DFT results

LaGa2N3 (Cmc21) by DFT (r2SCAN) -> volume of the unit cell 335.8 Å³, number of atoms in the cell 24
NiCoZrHf (Amm2) by r²SCAN+rVV10 -> volume of the conventional unit cell 126.7 Å³, number of formula units Z 2, volume per atom 15.84 Å³
β′-CuZn by DFT (r2SCAN) -> conventional cell volume (2 atoms) 24.86 Å³
Ni2Co7Fe (P-1) by DFT (r2SCAN) -> unit cell volume 108.1 Å³, number of atoms in the cell 10
defect pyrochlore AgTaO3 by MACE-MPA-0 (machine-learned potential) -> unit cell volume (80 atoms) 1171 Å³
ordered Cd0.5Mg0.5S0.25Te0.75 (P3m1) by PET-MAD-S 1.6 (machine-learned potential) -> unit cell volume (8 atoms) 252.7 Å³
PtIn (P63/mmc) by DFT (r2SCAN) -> volume of the unit cell (Z = 2) 81.39 Å³
kesterite CdCu2GeSe4 by DFT (LDA) -> volume of the unit cell (Z = 2) 351.9 Å³